Crystal & Symmetry & System & Method & Result \\
\hline
Zr$_{4}$Lu & I4/m & - & DFT-HSE06 & ΔH$_{f}$ 0.13 eV atom⁻¹ \\
stannite-type copper zinc tin sulphide & - & +2.25% uniaxial strain along [100] & N12 & frequency of the lowest Γ-point optical mode (negative values denote imaginary frequencies) 77.30 cm⁻¹ \\
GaInAg$_{2}$O$_{4}$ & P-3m1 & - & DFT-HSE06 & computed direct band gap 2.74 eV; computed fundamental gap including spin–orbit effects 1.74 eV \\
ScCsO$_{2}$ & P6$_{3}$/mmc & - & DFT-r2SCAN & elastic constant C$_{13}$ 34.38 GPa; elastic constant C$_{33}$ 200.6 GPa; elastic constant C$_{44}$ 30.28 GPa; Poisson's ratio (Voigt–Reuss–Hill average) 0.273; longitudinal acoustic velocity (polycrystalline average) 5.719 km s⁻¹; transverse elastic wave velocity in the polycrystal 3.195 km s⁻¹ \\